Q: What does DFT-r2SCAN give for the 193Ir Mössbauer resonance in Mg-Ir-Pt compound Mg₄IrPt₂ [R3̄m]?
A: The Ir Mössbauer isomer shift with respect to iridium metal is -0.33 mm/s.

Task: estimate the DFT-r2SCAN result for the 193Ir Mössbauer resonance in Y-Rh-Ir compound Y₂RhIr [Fm3̄m].
Answer: Ir Mössbauer isomer shift with respect to iridium metal 1.78 mm/s and quadrupolar splitting for Ir 0.00 mm/s